{"compound": "calcium indium oxide (Ca3In2O6)", "space_group": "Pmc2_1", "method": "r²SCAN", "n (E ∥ a)": 2.007, "refractive index for light polarized along the b axis": 1.961, "nc": 1.958}
{"compound": "lanthanum yttrium oxide (La3Y13O24)", "space_group": "P1", "method": "r²SCAN", "refractive index for light polarized at θ = 82° from z and φ = −164° from x": 1.952, "refractive index for light polarized at θ = 82° from z and φ = −72° from x": 1.954, "refractive index for light polarized at θ = 12° from z and φ = 62° from x": 1.954}